HSE06+D3 gives triclinic C₆H₄F₄Br₂N₂ (space group P1̄) a volume of the unit cell (Z = 1) of 250.1 Å³. DFT-PBEsol predicts that rhombohedral bismuth ruthenium iron oxide Bi₂RuFeO₆ (space group R3) has a cell volume V (hexagonal axes, 30 atoms) of 363.3 Å³. HSE06+D3 predicts that orthorhombic Pd₂Al intermetallic (space group Pnma) has a cell volume (12 atoms) of 163.8 Å³. DFT-r2SCAN predicts that cubic LaRuGa₃ intermetallic (space group Pm3̄m) has a volume of the conventional unit cell of 105.9 Å³ and a number of atoms in the cell of 5.